Simulation summary

[PBEsol+DMFT] WIr3Co2 [C2/m, no. 12]: electronic heat capacity coefficient = 23.556 mJ/(mol K²)
[PBEsol+DMFT] Ta2TiGe3C6 [P3m1, no. 156], at the lattice parameters of Ta2TiSi3C6: electronic heat capacity coefficient = 12.54 mJ/(mol K²)
[PBEsol+DMFT] TiW2Mn (110) [F-43m, no. 216], 4.3 Å thick: electronic heat capacity coefficient = 10.660 mJ/(mol K²)
[PBEsol+DMFT] Ti2MnIr2PdAl2 [P-4m2, no. 115], (001)-plane biaxial strain: +0.8%: electronic heat capacity coefficient = 8.064 mJ/(mol K²)
[PBEsol+DMFT] TaNbIr6 [P-6m2, no. 187]: electronic heat capacity coefficient = 6.520 mJ/(mol K²)
[PBEsol+DMFT] PdCo2Pt5Ni2 [P2/m, no. 10], +2% strain along the [100] axis, no transverse cell relaxation: electronic heat capacity coefficient = 134.8 mJ/(mol K²)
[PBEsol+DMFT] Ca2Co4B4ON [Cmmm], -1.2% uniaxial strain along [100]: electronic heat capacity coefficient = 20.03 mJ/(mol K²)
[PBEsol+DMFT] Ta2W3Mo2 [R-3m, no. 166], (0001)-plane biaxial strain: +1%: electronic heat capacity coefficient = 7.476 mJ/(mol K²)
[PBEsol+DMFT] Ru2O2BrF3 [C2, no. 5]: electronic heat capacity coefficient = 3.480 mJ/(mol K²)
[PBEsol+DMFT] D1a WNi4: electronic heat capacity coefficient = 13.700 mJ/(mol K²)
[PBEsol+DMFT] D019 Fe3Ga [P63/mmc]: electronic heat capacity coefficient = 81.76 mJ/(mol K²)
[PBEsol+DMFT] TiW2Al5 [P4/mmm, no. 123], -0.5% uniaxial deformation along [110]: electronic heat capacity coefficient = 10.400 mJ/(mol K²)
[PBEsol+DMFT] V2MoO6 [P42/mnm], (001) surface, 8.2 Å film: electronic heat capacity coefficient = 15.444 mJ/(mol K²)
[PBEsol+DMFT] Mg2TiAu3 [P4/mmm]: electronic heat capacity coefficient = 18.462 mJ/(mol K²)
[PBEsol+DMFT] Y2NiAg [Amm2, no. 38], [001], [100] shear strain component = +6.75%: electronic heat capacity coefficient = 6.108 mJ/(mol K²)
[PBEsol+DMFT] V10FeCo [I4/mmm, no. 139]: electronic heat capacity coefficient = 41.04 mJ/(mol K²)
[PBEsol+DMFT] Ti3MoB4 [R-3m]: electronic heat capacity coefficient = 7.056 mJ/(mol K²)
[PBEsol+DMFT] MnAl2Ge [Cmcm]: electronic heat capacity coefficient = 10.068 mJ/(mol K²)
[PBEsol+DMFT] LuMo2Si2 [I4/mmm]: electronic heat capacity coefficient = 11.755 mJ/(mol K²)
[PBEsol+DMFT] ZrNbCN [Pmma, no. 51]: electronic heat capacity coefficient = 1.916 mJ/(mol K²)
[PBEsol+DMFT] La2RuFeSi4 (010) [Amm2, no. 38], 6.3 Å thick: electronic heat capacity coefficient = 24.784 mJ/(mol K²)
[PBEsol+DMFT] SmCo2Ge2 (101) [I4/mmm, no. 139], 11.0 Å thick: electronic heat capacity coefficient = 16.255 mJ/(mol K²)
[PBEsol+DMFT] Fe4CoGa5 [P4/mmm]: electronic heat capacity coefficient = 56.71 mJ/(mol K²)
[PBEsol+DMFT] V2MoS6 [C2/m, no. 12]: electronic heat capacity coefficient = 11.007 mJ/(mol K²)
[PBEsol+DMFT] Co [P6/mmm]: electronic heat capacity coefficient = 23.20 mJ/(mol K²) [expt.: Co (P63/mmc): Sommerfeld coefficient 4.73 mJ/(mol K²) (low-temperature specific heat)]
[PBEsol+DMFT] Fe3Al2 [Fdd2, no. 43], (010)-plane biaxial strain: -1.6%: electronic heat capacity coefficient = 51.65 mJ/(mol K²)
[PBEsol+DMFT] WTi2Al [P4_2/mmc, no. 131], at the lattice parameters of WMo2Al: electronic heat capacity coefficient = 18.368 mJ/(mol K²)
[PBEsol+DMFT] LaCoC [P21/c]: electronic heat capacity coefficient = 2.409 mJ/(mol K²)
[PBEsol+DMFT] Co4Al3Ge [P4/mmm]: electronic heat capacity coefficient = 22.312 mJ/(mol K²)
[PBEsol+DMFT] Hf2RhAu3 [P4mm]: electronic heat capacity coefficient = 6.828 mJ/(mol K²)
[PBEsol+DMFT] Nb2AuC [P6_3/mmc, no. 194]: electronic heat capacity coefficient = 5.308 mJ/(mol K²)
[PBEsol+DMFT] body-centered cubic V: electronic heat capacity coefficient = 5.527 mJ/(mol K²) [expt.: Sommerfeld coefficient 9.26 mJ/(mol K²) (low-temperature calorimetry)]